Simulation summary

We ran r²SCAN on cubic AcPtAs (space group P213, no. 198) and found that its unit cell volume (Z = 4) is 300.0 Å³.

We ran AM05 on marcasite-type OsP2 and found that its volume of the conventional unit cell is 86.70 Å³ and its number of formula units Z is 2.

When orthorhombic Na2SiSe3 (space group Cmc21, no. 36) is calculated with r²SCAN, the cell volume V (Z = 4) is 667.0 Å³ and the volume per atom is 27.79 Å³.

We ran r²SCANh+SOC on rhombohedral C7Si (space group R3m, no. 160) and found that its volume of the conventional unit cell (hexagonal axes, 24 atoms) is 162.2 Å³ and its volume per atom is 6.756 Å³.

When cubic Ca3Pb (space group Pm-3m, no. 221) is calculated with GGA-PBE, the unit-cell volume (Z = 1) is 130.9 Å³.

When orthorhombic InAg (space group Pmma, no. 51) is calculated with GGA-PBEsol, the unit cell volume is 78.92 Å³ and the number of formula units Z is 2.

When monoclinic Ba3Br4Cl4 (space group C2/m, no. 12) is calculated with r²SCAN+rVV10, the cell volume is 721.8 Å³ and the number of formula units Z is 2.

When rhombohedral KSmS2 (space group R-3m, no. 166) is calculated with r²SCAN+rVV10, the unit cell volume (hexagonal axes, 12 atoms) is 319.3 Å³.

We ran r²SCAN+rVV10 on tetragonal ZrTa3Si4Te4 (space group I4mm, no. 107) and found that its cell volume (Z = 2) is 513.8 Å³ and its volume per atom is 21.41 Å³.

We ran GGA-PBEsol on orthorhombic MnAu2Sn6 (space group Immm, no. 71) and found that its unit cell volume (18 atoms) is 423.2 Å³.

We ran rev-vdW-DF2 on hexagonal Sc2CrCo3 (space group P63/mmc, no. 194) and found that its cell volume V (Z = 2) is 160.3 Å³.

We ran GGA-PBEsol on In3N2P (space group P3m1) and found that its unit cell volume (Z = 2) is 219.3 Å³.

When lacunar spinel AlV4S8 (space group F-43m, no. 216) is calculated with AM05, the volume of the conventional unit cell (52 atoms) is 863.2 Å³.

When monoclinic Ag2HgSnTeSe3 (space group Cm, no. 8) is calculated with GGA-PBEsol, the unit cell volume (16 atoms) is 457.9 Å³.

When L10 MnPd (space group P4/mmm, no. 123) is calculated with LDA, the cell volume V is 27.09 Å³ and the number of atoms in the cell is 2.

We ran revPBE on cubic Pd2ZrIn (space group Fm-3m, no. 225) and found that its unit-cell volume is 296.2 Å³ and its number of atoms in the cell is 16.

We ran r²SCAN on wurtzite MgS (space group P63mc, no. 186) and found that its cell volume V is 90.73 Å³ and its number of formula units Z is 2.

When In2GaSb3 (space group I-4m2) is calculated with GGA-PBEsol, the volume of the conventional unit cell (Z = 2) is 390.8 Å³.

When orthorhombic AlCoNiAg (space group Pmmm, no. 47) is calculated with EAM (force field) (remark: doubtful: it relaxed to a cell whose proportions differ from the given one's by over 8%), the conventional cell volume (Z = 1) is 57.05 Å³ and the volume per atom is 14.26 Å³.

We ran r²SCAN on cubic AgPd2S4 (space group Fd-3m, no. 227) and found that its cell volume (Z = 8) is 1077 Å³.

When tetragonal Co2ZrSi2 (space group I4/mmm, no. 139) is calculated with revPBE, the conventional cell volume is 137.9 Å³ and the number of formula units Z is 2.

When MgZn8 (space group I4/mmm) is calculated with HSE, the unit cell volume (Z = 2) is 283.7 Å³.

When SrGaSn (space group P63/mmc) is calculated with r²SCAN, the volume of the unit cell (12 atoms) is 341.2 Å³.

When HfVSe2Te2 (space group Cm) is calculated with r²SCAN+D3(BJ), the cell volume V (Z = 2) is 307.9 Å³.